- VO in Pmmn, (101) surface: r2SCAN surface energy 1.40 J/m2
- tetragonal Al$_2$FeSc in P4/mmm: HSE06 (remark: doubtful: the run may have ended in a false, metastable or unconverged electronic or spin state) density of states within about 0.4 eV of the Fermi level 0.422 states/eV per atom, spin polarisation near the Fermi level -0.24 %, largest spin moment on one atom 2.323 μB
- La4Ti3O12 in R-3: r2SCAN (remark: doubtful) mean electron mass 1.79 m_e
- Sr5Ag5Zn2 in C2/m: r2SCAN reflectance (450 nm) 63 %, reflectance (550 nm) 66 %, reflectance (633 nm) 67 %, reflectance (650 nm) 67 %